tantalum niobium oxide TaNbO$_4$ [No. 88], (100) slab by r²SCAN → E$_{vac}$ − E$_F$ 3.66 eV
BiMnS$_2$Cl [No. 62] by r²SCAN → 11 component of the elastic stiffness tensor in Voigt notation 68.6 GPa, 12 component of the elastic stiffness tensor in Voigt notation 30.4 GPa, 13 component of the elastic stiffness tensor in Voigt notation 24.5 GPa, 22 component of the elastic stiffness tensor in Voigt notation 92.8 GPa, 23 component of the elastic stiffness tensor in Voigt notation 26.0 GPa, 33 component of the elastic stiffness tensor in Voigt notation 57.3 GPa
Sr$_2$Fe$_3$O$_3$Se$_2$ [No. 55] by r²SCAN → m$_e$*[100] 12 m_e, b-axis electron effective mass 15 m_e, electron mass parallel to the c-axis 22 m_e
Sr-Pd-Zn compound SrPdZn$_6$ [No. 123] by r²SCAN → real permittivity ε′ at 633 nm -22, imaginary part of the dielectric function at 633 nm 13
La-Co-Ir compound La$_8$Co$_3$Ir$_2$ [No. 12] by r²SCAN → calculated E$_g$ 0.00 eV
ZnSiN$_2$(100) with a HfS$_2$(0001) overlayer by r2SCAN+rVV10 with HSE06 band edges → band offset VBM(HfS$_2$) − VBM(ZnSiN$_2$) 0.27 eV, band offset CBM(HfS$_2$) − CBM(ZnSiN$_2$) -2.76 eV
C2H2BrN3 [Pbca] by r2SCAN+rVV10 → electron mass parallel to the c-axis 1.9 m_e, m$_e$*[100] 8.4 m_e, b-axis electron effective mass 32 m_e
alpha-LaB$_3$O$_6$ by r²SCAN → electron effective mass in a direction tilted 7 degrees from the a axis 47 m_e
monoclinic ZrO$_2$, fluorine–yttrium complex (F$_{O}$–Y$_{Zr}$) by HSE06 (remark: the host may rearrange around Y_Zr(+1)) → pair binding energy (Fermi level at the host's own trapped hole's level, positive if bound) 0.10 eV
cadmium zinc selenide Cd$_4$ZnSe$_5$ [No. 160] by r2SCAN's bands fitted to HSE06's (with spin-orbit coupling) → energy gap E$_g$ of the band structure used, at the HSE06+SOC level 1.50 eV
calcium indium germanide CaIn$_2$Ge [No. 123] by r²SCAN → 450 nm reflectance 73 %, 550 nm reflectance 76 %, 633 nm reflectance 78 %, 650 nm reflectance 78 %
sodium gallium chromium fluoride Na$_2$GaCrF$_8$ [No. 65] by r2SCAN+U → magnetisation μ$_{0M}$ 0.23 T
potassium sulfide K$_2$S [No. 194] by r2SCAN+rVV10 → calculated E$_g$ 2.84 eV
C$_4$H$_{18}$Cl$_2$CuN$_{10}$O$_2$ [No. 2] by HSE06 → calculated E$_g$ 4.36 eV
Ti3RuSe6 [R-3] by r²SCAN → magnetisation μ$_{0M}$ 0.049 T, DOS spin polarization at E$_F$ 9 %
Sr5Co2N4 [P4/ncc] by r²SCAN → Néel point 14 K, T$_{ord}$ (mean field) 38 K, Weiss temperature -24 K, spin-wave bandwidth 14 meV, maximum magnon velocity 3.8 km/s
MgCrO4 [C2/m], (110) surface, ending in O over O and Mg, from the bulk band edges by r²SCAN → surface IP 7.30 eV
titanium tantalum carbide Ti$_3$Ta$_2$C$_4$ [No. 12] by r²SCAN → N_3d(E$_F$) of Ti in states/(eV·Ti atom) 0.37, N_5d(E$_F$) of Ta in states/(eV·Ta atom) 0.52, N_2p(E$_F$) of C in states/(eV·C atom) 0.076
lanthanum aluminum hydride LaAlH$_6$ [No. 166] by HSE06 → calculated E$_g$ 3.36 eV
strontium silver selenide SrAg$_2$Se$_2$ [No. 164] by r2SCAN+rVV10 shifted to the HSE06 gap → calculated absorption onset relative to the band gap 0.05 eV, direct optical absorption onset E$_{onset}$ at 10 μm⁻¹ 2.93 eV, α at 589 nm (direct transitions only) 5.4 per μm, ideal solar cell efficiency η (thickness L = 0.5 μm, direct absorption) 29.8 %
silver indium aluminum telluride AgIn$_4$AlTe$_8$ [No. 111] by r2SCAN+rVV10 → energy separation ΔE to the next valence band 0.00 eV
Ag3In [I4/mmm] by r²SCAN → Drude plasma frequency 7.81 eV, Fermi-surface rms average of v$_F$ 12.4 ×10⁵ m/s, ρλ 10.4 ×10⁻¹⁶ Ω m², minimum plasma energy ħω_p 7.55 eV, maximum Drude plasma frequency 7.94 eV, figure of merit ρλ along the optimal transport axis 10.2 ×10⁻¹⁶ Ω m²
hafnium indium nitride Hf$_6$In$_2$N [No. 164] by PET-OMAD-S (machine-learned potential) → C44 53.01 GPa, Poisson's ratio (Voigt–Reuss–Hill average) 0.304, longitudinal wave speed c$_L$ in a polycrystal 3.839 km/s, polycrystalline shear wave velocity 2.038 km/s, elastic-constant Debye temperature T$_D$ 254.1 K
chalcopyrite LiInTe$_2$ [No. 122], based on the r²SCAN-rVV10 crystal structure by evGW0 → calculated smallest direct band-gap energy E$_g$,dir 2.86 eV [experiment: band gap = 1.5 eV (tetragonal, direct)]